1. post-perovskite calcium metastannate (CaSnO3): r²SCAN vibrational entropy S_vib at T = 50 K 4.0 J/(mol K), vibrational entropy S_vib at T = 100 K 18.5 J/(mol K), vibrational entropy S_vib at T = 200 K 57.5 J/(mol K), vibrational entropy S_vib at T = 298 K 92.5 J/(mol K), vibrational entropy S_vib at T = 600 K 168.5 J/(mol K), vibrational entropy S_vib at T = 1000 K 229.5 J/(mol K); vs experiment: CaSnO3 (Pnma): standard entropy 83.7 J/(mol K) (298 K)
2. lead(II) zirconate (PbZrO3) (space group Cm, No. 8): r²SCAN isochoric heat capacity CV at T = 50 K 29.0 J/(mol K), isochoric heat capacity CV at T = 100 K 56.0 J/(mol K), isochoric heat capacity CV at T = 200 K 89.0 J/(mol K), isochoric heat capacity CV at T = 298 K 104.0 J/(mol K), isochoric heat capacity CV at T = 600 K 118.5 J/(mol K), isochoric heat capacity CV at T = 1000 K 122.5 J/(mol K)
3. Fe-langasite Sr3Fe3NbSi2O14: harmonic phonons in HSE06 (as a correction to r2SCAN's, with PBEsol+U's Born charges) lattice vibrational entropy at 298 K from HSE06 harmonic phonons 472 J/(mol K), heat capacity at 298 K in the harmonic approximation (HSE06) 421 J/(mol K), upper edge divided by lower edge of the lowest-frequency gap in the HSE06 phonon spectrum (set to 1 without a gap) 1.1, highest Γ-point phonon frequency without LO-TO splitting (HSE06) 995 cm⁻¹, minimum phonon frequency ω_min from the HSE06 hybrid functional (negative if imaginary, otherwise 0) 0 cm⁻¹, HSE06 frequency of the softest zone-centre optic mode (negative when imaginary) 58 cm⁻¹
4. antifluorite disodium selenide (Na2Se): PET-OMAD-S (machine-learned potential) isotropically averaged linear thermal expansion coefficient (TEC) at room temperature 31.12 ppm/°C, Grüneisen parameter at room temperature 1.445, molar heat capacity at constant pressure and 300 K 74.91 J/(mol K), 298.15 K entropy 113.31 J/(mol K)